{"formula": "SrAgAuGe", "sg": "Pmmn", "xc": "r²SCAN", "net magnetic moment [μB per formula unit]": 0.00}